crystal & space group & method & bulk modulus under hydrostatic loading [GPa] \\
\hline
cubic ordered Sr$_{0.875}$Ca$_{0.125}$ & No. 225 & r2SCAN meta-GGA & 12.6 \\
orthorhombic Al1 Se3 Y1 & No. 36 & r²SCAN+rVV10 & 28.5 \\